{"formula": "PbSZr", "sg": "P4/nmm, #129", "xc": "GGA-PBE", "unit cell volume [Å³]": 135.7, "number of atoms in the cell": 6, "volume per atom [Å³]": 22.62}
{"formula": "As3Ba2Cu3Sr", "sg": "R32, #155", "xc": "HSE", "conventional cell volume (hexagonal axes, Z = 3) [Å³]": 660.4, "volume per atom [Å³]": 24.46}
{"formula": "As2Os3", "sg": "P-3m1, #164", "xc": "r²SCAN", "conventional cell volume (5 atoms) [Å³]": 77.52}
{"formula": "Cu2ScY", "sg": "P4/mmm, #123", "xc": "PET-OMat-S (machine-learned potential)", "cell volume V [Å³]": 75.87, "number of atoms in the cell": 4}
{"formula": "Cd3MgS3Se", "sg": "Pmm2", "xc": "HSE", "volume of the unit cell (8 atoms) [Å³]": 204.6}
{"formula": "InIrMgZr", "sg": "F-43m, #216", "xc": "HSE", "volume of the conventional unit cell [Å³]": 284.7, "number of atoms in the cell": 16, "volume per atom [Å³]": 17.79}
{"formula": "Br5Cs2Li3", "sg": "C2/m, #12", "xc": "HSE", "volume of the unit cell (20 atoms) [Å³]": 638.7, "volume per atom [Å³]": 31.93}
{"formula": "Ag2Cl6CsY", "sg": "R-3, #148", "xc": "r²SCAN", "cell volume V (hexagonal axes) [Å³]": 1006, "number of formula units Z": 3, "volume per atom [Å³]": 33.54}